Simulation summary

Mo4N6VZr (#146) by PET-OMat-S (machine-learned potential) -> lowest optical phonon at the zone centre (negative if imaginary) 177.2 cm⁻¹
I2SSr2 (#164) by rVV10 -> lowest optical phonon at the zone centre (negative if imaginary) 46.44 cm⁻¹
Cs5F4I (#12) by PET-MAD-S 1.6 (machine-learned potential) -> lowest optical phonon at the zone centre (negative if imaginary) 28.05 cm⁻¹
AgAsCs2 (#63), +4.5% (001) biaxial strain by r²SCAN+D4 -> lowest optical phonon at the zone centre (negative if imaginary) 33.98 cm⁻¹, mean electronic relative permittivity 6.215, long-wavelength refractive index (mean over directions) 2.493
V2Mn (I4/mmm), -1% biaxial strain in the (110) plane by r2SCAN -> lowest optical phonon at the zone centre (negative if imaginary) 231.6 cm⁻¹
Hg2GeSiAs4 (I-4) by PET-OMat-S (machine-learned potential) -> lowest optical phonon at the zone centre (negative if imaginary) 24.03 cm⁻¹
As2BaMgSr (#36) by r2SCAN -> lowest optical phonon at the zone centre (negative if imaginary) 62.72 cm⁻¹, mean lattice thermal conductivity at 300 K 2.341 W/(m K), mean lattice thermal conductivity at 300 K with a single isotope of each element 2.354 W/(m K)
CuNi2Sn (#119) by PBEsol -> lowest optical phonon at the zone centre (negative if imaginary) 135.4 cm⁻¹, resistivity from phonons at 300 K (in the basal plane) 8.646 μΩ cm, resistivity from phonons at 300 K (along c) 9.357 μΩ cm, electron-phonon coupling constant λ 0.262, electrons' mean free path at 300 K 8.839 nm
Ta5V2 (#166) by PBEsol -> lowest optical phonon at the zone centre (negative if imaginary) 84.07 cm⁻¹, resistivity from phonons at 300 K (in the basal plane) 26.82 μΩ cm, resistivity from phonons at 300 K (along c) 24.25 μΩ cm, electron-phonon coupling constant λ 0.925, electrons' mean free path at 300 K 2.544 nm
Sr4Te3 (#166), +1% uniaxial deformation along [11-20] by r2SCAN -> lowest optical phonon at the zone centre (negative if imaginary) 37.64 cm⁻¹
AsBi3Se6 (#160), +2% biaxial strain parallel to (0001), zero out-of-plane strain by rVV10 -> lowest optical phonon at the zone centre (negative if imaginary) -42.43 cm⁻¹
CdCo2Pt8Zn (#139), at a pressure of 5 GPa by r2SCAN -> lowest optical phonon at the zone centre (negative if imaginary) -61.07 cm⁻¹
Al5Cu (#47) by PBEsol -> lowest optical phonon at the zone centre (negative if imaginary) 97.58 cm⁻¹, electron-phonon coupling constant λ 0.455, electrons' mean free path at 300 K 14.69 nm
C2TaZr2 (#15) by HSE06 -> lowest optical phonon at the zone centre (negative if imaginary) 133.8 cm⁻¹
CdS3Te2Zn4 (#160), at a pressure of 2 GPa by r2SCAN -> lowest optical phonon at the zone centre (negative if imaginary) 26.54 cm⁻¹
Al5N2P3 (#160), -0.8% uniaxial deformation along [11-20] by PBEsol -> lowest optical phonon at the zone centre (negative if imaginary) 68.40 cm⁻¹
BaCl3S3Sr2Tl3 (#8), +2% biaxial strain parallel to (001), zero out-of-plane strain by PBEsol -> lowest optical phonon at the zone centre (negative if imaginary) 41.38 cm⁻¹, mean electronic relative permittivity 4.505, long-wavelength refractive index (mean over directions) 2.122
Ge3SeSnTe3 (#6), -1.5% biaxial strain parallel to (001), zero out-of-plane strain by r²SCAN+rVV10 -> lowest optical phonon at the zone centre (negative if imaginary) 25.16 cm⁻¹
MgPb4S3Se2 (#107) by PBEsol -> lowest optical phonon at the zone centre (negative if imaginary) 23.14 cm⁻¹
CoMoPbRh5 (#47), cell parameters taken from MoCoRh5Ga by PBEsol -> lowest optical phonon at the zone centre (negative if imaginary) 118.6 cm⁻¹
Li2SnGeSe2S2 (Fmm2) by PBEsol -> lowest optical phonon at the zone centre (negative if imaginary) -70.02 cm⁻¹, mean electronic relative permittivity 10.59, long-wavelength refractive index (mean over directions) 3.255
Ag2PdY3 (#123), cell parameters taken from Y3PdZn2 by HSE06 -> lowest optical phonon at the zone centre (negative if imaginary) 59.19 cm⁻¹
Al2As3In2P (#156), +1.2% (10-10) biaxial strain by PET-MAD-S 1.6 (machine-learned potential) -> lowest optical phonon at the zone centre (negative if imaginary) 44.19 cm⁻¹
H2La2SeTe (#187) by PBEsol -> lowest optical phonon at the zone centre (negative if imaginary) 93.18 cm⁻¹
AgBaPt4 (#216) by PET-OMat-S (machine-learned potential) -> lowest optical phonon at the zone centre (negative if imaginary) 45.12 cm⁻¹
stannite-type Cu2SiTe4Zn, at a pressure of 3 GPa by HSE06 -> lowest optical phonon at the zone centre (negative if imaginary) 51.12 cm⁻¹
AuCuRhY (#47) by MACE-MPA-0 (machine-learned potential) -> lowest optical phonon at the zone centre (negative if imaginary) 88.93 cm⁻¹
C4CrSiTi2 (#156) by r2SCAN -> lowest optical phonon at the zone centre (negative if imaginary) 102.4 cm⁻¹
Au5Cr2Pt (#139) by PBEsol -> lowest optical phonon at the zone centre (negative if imaginary) 61.35 cm⁻¹
PdNiGe (P4/nmm), -0.75% biaxial strain in the (110) plane by r2SCAN -> lowest optical phonon at the zone centre (negative if imaginary) 98.20 cm⁻¹
ScInTe3 (P21/m) by PET-MAD-S 1.6+D3(BJ) (machine-learned potential) -> lowest optical phonon at the zone centre (negative if imaginary) 23.86 cm⁻¹
AlGa2N4Sc (#38) by PBEsol -> lowest optical phonon at the zone centre (negative if imaginary) 126.9 cm⁻¹, mean electronic relative permittivity 6.034, long-wavelength refractive index (mean over directions) 2.457